Simulation summary

tetragonal BiCr2AgF8 (space group I422) by DFT (PBEsol) -> largest spin moment on one atom 3.169 μB
cubic Fe2HfGe(110) (space group Fm-3m), thickness t = 16.7 Å by TASK (remark: doubtful) -> largest spin moment on one atom 2.662 μB